1. Hg2SnGeAs3P (space group P1): PET-MAD-S 1.6 (machine-learned potential) unit-cell volume 208.9 Å³, number of atoms in the cell 8